Computed values

1. RuGe2 [I4/mcm]: r2SCAN+SOC atomic volume 15.5 Å³ per atom
2. Y₆Ge₂SiSe₃ [C2/m]: r2SCAN+rVV10 ω_p 2.11 eV, root-mean-square Fermi velocity 5.50 ×10⁵ m/s, resistivity–mean free path product (ρλ) 63.6 ×10⁻¹⁶ Ω m², minimum plasma frequency 1.87 eV, largest principal plasma frequency 2.24 eV, ρ × λ (best axis) 56.4 ×10⁻¹⁶ Ω m²